Calculated properties

According to r2SCAN+rVV10, Cs2WO4 [Fd-3m] has a bulk modulus B of 39 GPa.
At the DFT (PBEsol) level, SrGaSnH [P3m1] (+1.6% biaxial strain in the (0001) plane) shows a bulk modulus B of 39 GPa.
At the DFT (PBEsol) level, La2SbP [P4/mmm, no. 123] shows a bulk modulus B of 65 GPa.
According to r2SCAN meta-GGA, LaPt2Au3 [P6/mmm, no. 191] (no spin) has a bulk modulus B of 149 GPa.
According to DFT (PBEsol), L10 PdAu has a bulk modulus B of 190 GPa.
According to DFT (PBEsol), In2NP [P3m1, no. 156] has a bulk modulus B of 86 GPa.
According to r2SCAN meta-GGA, hexagonal MgB2 has a bulk modulus B of 153 GPa. In the lab, MgB2 (P6/mmm) shows a bulk modulus of 151 GPa.
At the DFT (PBEsol) level, InAlP2 [P3m1, no. 156] (-1.6% biaxial strain in the (0001) plane) shows a bulk modulus B of 83 GPa.
According to DFT (PBEsol), Sc2ZnCd [Fm-3m] has a bulk modulus B of 80 GPa.
At the r2SCAN+rVV10 level, RbAuF4 [I4/mcm, no. 140] shows a bulk modulus B of 27 GPa.
According to r2SCAN meta-GGA, MgZrCu2 [Fm-3m, no. 225] has a bulk modulus B of 110 GPa.
According to DFT (PBEsol), LaScP2 [P4/mmm, no. 123] has a bulk modulus B of 83 GPa.